CrMn₃Ni₁₂ intermetallic (P4/mmm) by r2SCAN → occupation n_3d per Cr atom 5.2, occupied Cr 3d band center relative to the Fermi level -2.14 eV, occupation n_3d per Mn atom 5.7, occupied Mn 3d band center relative to the Fermi level -2.54 eV, occupation n_3d per Ni atom 8.8, occupied Ni 3d band center relative to the Fermi level -2.16 eV
Na₃ThPu₂Se₆ (sodium thorium plutonium selenide) (C2/m) by r2SCAN+rVV10 → net spin moment 0.92 μB per atom
titanium diarsenide (Pnnm) by r2SCAN → surface energy weighted by Wulff facet area fractions 0.93 J m-2, area fraction of the dominant facet family in the Wulff shape 28 %, equilibrium crystal shape (ECS) flatness 1.11, elongation of the Wulff shape 1.01, sphericity Ψ of the equilibrium particle shape 0.95, formation energy of a 5 nm nanoparticle -0.569 eV/atom
Ta₂NbFe₃ intermetallic (P4/mmm) by r2SCAN → unscreened plasma frequency 5.09 eV, rms Fermi velocity ⟨v_F²⟩^(1/2) 4.60 ×10⁵ m/s, ρλ 9.33 ×10⁻¹⁶ Ω m², smallest principal plasma frequency 4.78 eV, maximum plasma frequency 5.24 eV, product of bulk resistivity and mean free path (ρ0λ) along the optimal axis 8.73 ×10⁻¹⁶ Ω m²
K₂LiGaF₆ (potassium lithium gallium fluoride) (Fm-3m), hydrogen interstitial by r2SCAN with HSE06 band edges → trap level Et − Ev (1+/1-) 6.43 eV, trap depth Ec − Et (1+/1-) 2.60 eV
SrTiSi₂O₇ (Cmcm), +0.75% uniaxial strain parallel to [001] by HSE06 → mean atomic volume 12.6 A^3/atom
H4Hg2P2BrCl (Pmm2) by MACE-MPA-0+D3(BJ) (machine-learned potential) (remark: without LO-TO splitting) → highest phonon wavenumber at q = 0 (without LO–TO splitting) 2343 1/cm
Cm4BCl5 (C2/m) by r2SCAN+rVV10 → highest spin moment in any atom-centred sphere 6.69 μB
Ac₂H₅ (actinium hydride) (I4₁/amd) by r2SCAN → calculated bandgap 0.00 eV
MgPd₂Pt₄ intermetallic (C2/m) by r2SCAN → ⟨ε2^inter⟩ (800–2500 nm) 80
Y₄ScRh₅ intermetallic (P4/mmm), (001) face, terminated by half a plane of Y, with Rh and Sc beneath by r2SCAN → workfunction 2.37 eV
RuZn intermetallic (P4/nmm) by r2SCAN → average Ru Bader charge -0.16 e, average Zn Bader charge 0.16 e
MgPtTeO₆ (P4₂nm), temperature: 300 K by r2SCAN → grain-interior phonon thermal conductivity parallel to a at 100 nm grain size 12 W/(m·K), intragrain lattice thermal conductivity along b for a grain size of 100 nm 12 W/(m·K), lattice thermal conductivity along the c axis within a single 100 nm grain 14 W/(m·K)
Li2TlAsSe4 (I-42m) by MVS → calculated lowest direct band-gap energy E_dir 1.209 eV
CaSc₄Se₅ (calcium scandium selenide) (C2/m) by r2SCAN → interband ε2 at 0.5 eV 25, interband ε2 at 0.75 eV 47, interband ε2 at 1 eV 27, interband ε2 at 1.25 eV 11, interband ε2 at 1.5 eV 5.7, interband ε2 at 2 eV 2.4
CrP₂Se₆ (R3) by r2SCAN+rVV10 → E_form -0.28 eV/atom
TiTa₂Si₂ (titanium tantalum silicide) (P4/mbm), aluminum substitutional on silicon, 1/12 substitution by PBEsol → density of states within about 0.4 eV of the Fermi energy 0.326 states/eV per atom
Co₇Cu intermetallic (Fm-3m) by HSE06 → net spin moment 1.79 μB per atom
CaMgSn intermetallic (Pnma), cadmium substitutional on magnesium, x_Cd = 25% by HSE06 → density of states within about 0.4 eV of the Fermi energy 0.109 states/eV per atom
ScInAl2O6 (Cm) by SevenNet-0 (machine-learned potential) → minimum optical phonon frequency ω_min at the Γ point (imaginary modes negative) 36.72 1/cm
Fm-3m Ag(110) on F-43m GaAs(110) by r2SCAN+rVV10 → shortest film–substrate distance 2.56 Å, interfacial dipole -0.393 eV
Ti₅Ru₄Ag intermetallic (P4/mmm) by r2SCAN → lightness (L*) 80, CIE 1976 a* coordinate 1, CIE 1976 b* coordinate -1, chroma (C*ab) 2
Cu2Ga2TeS3 (C2) by r2SCAN (remark: signs depend on the cell's orientation) → ionic contribution to the electro-optic coefficient r43 0.78 pm/V, ionic contribution to the electro-optic coefficient r32 0.42 pm/V, ionic contribution to the electro-optic coefficient r63 0.51 pm/V, ionic contribution to the electro-optic coefficient r52 0.40 pm/V, ionic contribution to the electro-optic coefficient r41 0.33 pm/V, ionic contribution to the electro-optic coefficient r22 0.10 pm/V
ScHfPd4Si2 (Amm2) by r2SCAN → electronic density of states at the Fermi level N(EF) 0.39 per eV per atom